First-principles data

K₃YOs₂O₉ in P3̄m1 was studied in r²SCAN, where its formation energy relative to the convex hull equals 0.0 meV atom⁻¹, its cohesive energy (E_coh) equals 5.15 eV per atom, its D(EF) equals 0.27 per eV per atom, its Sommerfeld constant without mass enhancement equals 9.4 mJ/(mol K²), its crystallographic density Dx equals 6.20 g/cc and its SOC-corrected formation energy equals -1.922 eV per atom.
Fr₄BiBr in C2/c was studied in r2SCAN+rVV10, where its formation energy relative to the convex hull equals 46 meV atom⁻¹, its D(EF) equals 0.03 per eV per atom, its Sommerfeld constant without mass enhancement equals 0.42 mJ/(mol K²), its crystallographic density Dx equals 5.94 g/cc and its SOC-corrected formation energy equals -0.942 eV per atom.